Computed values

crystal & symmetry & theory & result \\
\hline
KCr2ThO8 & C2 & r²SCAN+U & nearest neighbours (Cr–O) 1.59 Å; nearest neighbours (Th–O) 2.27 Å; nearest neighbours (K–O) 2.89 Å \\
europium zirconium iodide EuZrI$_{6}$ & C2/c, monoclinic & r²SCAN+rVV10 & nearest neighbours (Zr–I) 2.87 Å; nearest neighbours (Eu–I) 3.17 Å \\
Ag4TeS5 & I4/m & r²SCAN & nearest neighbours (Ag–S) 2.62 Å; nearest neighbours (Te–S) 2.62 Å \\
SmP3O9 & C2221 & r²SCAN & nearest neighbours (P–O) 1.48 Å; nearest neighbours (Sm–O) 2.34 Å \\
YPt$_{4}$Ga$_{2}$ intermetallic & P4$_{2}$/mnm, tetragonal & r²SCAN & nearest neighbours (Pt–Ga) 2.48 Å; nearest neighbours (Y–Ga) 3.04 Å \\
LaRhGe & P21/c & r²SCAN & nearest neighbours (Rh–Ge) 2.42 Å; nearest neighbours (La–Rh) 2.85 Å \\
Pb2SnCl6 & P42/mnm & r²SCAN+rVV10 & nearest neighbours (Sn–Cl) 2.81 Å; nearest neighbours (Pb–Cl) 2.86 Å \\
rubidium yttrium titanium sulfide Rb$_{3}$Y$_{3}$TiS$_{8}$ & R$\bar{3}$m, rhombohedral & r²SCAN+rVV10 & nearest neighbours (Ti–S) 2.50 Å; nearest neighbours (Y–S) 2.71 Å; nearest neighbours (Rb–S) 3.27 Å \\